Crystal, Symmetry, System, Functional, Remark, Result
monoclinic AgInTeS, Cc, manganese-for-indium substitution (Mn(In)), DD-RSH-CAM, -, trap level Et − Ev (0/−1) 0.23 eV; trap depth Ec − Et (0/−1) 1.20 eV
InAlN2, Pmc21, N on In's site, r2SCAN with HSE06 band edges, -, trap level Et − Ev (+2/+1) 0.67 eV; trap depth Ec − Et (+2/+1) 1.83 eV; trap level Et − Ev (0/−1) 2.02 eV; trap depth Ec − Et (0/−1) 0.49 eV
hexagonal Sr₃Ta₆Si₄O₂₆, P6̄2m, silicon on the tantalum site (Si(Ta)), r2SCAN with HSE06 band edges, further charges may be stable, trap level Et − Ev (0/−1) 1.61 eV; trap depth Ec − Et (0/−1) 3.10 eV
β-tantalum oxynitride, P2₁/c, nitrogen on the oxygen site (N(O)), DD-RSH-CAM, further charges may be stable, trap level Et − Ev (+3/−1) 1.22 eV; trap depth Ec − Et (+3/−1) 2.16 eV
monoclinic InGa₇N₈, Cm, "silicon-for-gallium substitution (Si(Ga)), Wyckoff position 4b at (0.25, 0.25, 0.5)", r2SCAN with HSE06 band edges, further charges may be stable, trap level Et − Ev (+1/0) 2.67 eV; trap depth Ec − Et (+1/0) 0.02 eV
monoclinic aluminum niobate, C2/m, interstitial niobium (Nbᵢ), HSE06, -, trap level Et − Ev (+2/+1) 3.70 eV; trap depth Ec − Et (+2/+1) 0.97 eV; trap level Et − Ev (+1/0) 4.11 eV; trap depth Ec − Et (+1/0) 0.56 eV
tetragonal Ag₂BeGeS₄, I4̄, nitrogen-for-sulfur substitution (N(S)), HSE06, -, trap level Et − Ev (0/−1) 0.52 eV; trap depth Ec − Et (0/−1) 2.14 eV
hexagonal DyAl₃C₃, P6₃/mmc, "carbon vacancy defect (Vac(C)), 4f position, fractional coordinates 1/3, 2/3, 0.09", HSE06, "further charges may be stable; By its imaginary polar vibration the perfect crystal would distort at 0 K, and these numbers are for the undistorted form; 4f levels left out", trap level Et − Ev (+2/+1) 0.48 eV; trap depth Ec − Et (+2/+1) 0.00 eV; trap level Et − Ev (+1/0) 0.48 eV; trap depth Ec − Et (+1/0) 0.00 eV
monoclinic As₂Se₂S, C2/m, "germanium-for-arsenic substitution (Ge(As)), atomic position 4i: 0.11, 0, 0.42", DD-RSH-CAM, -, trap level Et − Ev (+1/−1) 0.21 eV; trap depth Ec − Et (+1/−1) 0.82 eV
Li2Mg2P3O9N, P213, P vacancy, HSE06, -, trap level Et − Ev (−2/−3) 4.22 eV; trap depth Ec − Et (−2/−3) 3.24 eV
orthorhombic PbUO₂(SeO₃)₂, Pmc2₁, "chlorine-for-oxygen substitution (Cl(O)), 4c site (0.35, 0.35, 0.61)", r2SCAN with HSE06 band edges, -, trap level Et − Ev (+1/0) 2.54 eV; trap depth Ec − Et (+1/0) 1.01 eV; trap level Et − Ev (0/−1) 2.75 eV; trap depth Ec − Et (0/−1) 0.80 eV
SrHfO3, Pnma, Li on Sr's site, HSE06, further charges may be stable, trap level Et − Ev (+1/−1) 0.79 eV; trap depth Ec − Et (+1/−1) 5.07 eV